Calculated properties

crystal, symmetry, theory, result
Mg3Rh4Bi, #166, DFT-r2SCAN, hyperbolic window width 0.00 eV; average interband contribution to Im(ε) in the 800–2500 nm range 28
Ti2N2S, #139, DFT-HSE06, softest optical mode frequency at q = 0 (negative if unstable) 79.06 cm-1
CsKAgSb, #40, DFT-PBEsol, conduction-band effective mass 0.63 m₀
Fr2ZnSe2, #72, r2SCAN+rVV10, V_zz(Se) -12.7 ×10²¹ V/m²; asymmetry parameter η of the Se EFG tensor 0.32